Calculated properties

| Formula | Symmetry | Method | States at the Fermi level [per eV per atom] |
|---|---|---|---|
| orthorhombic Ru6TiSi5 | Cmmm, no. 65 | r2SCAN meta-GGA | 0.097 |
| orthorhombic Ni3Ba2Si5 | Ibam, no. 72 | r2SCAN meta-GGA | 0.40 |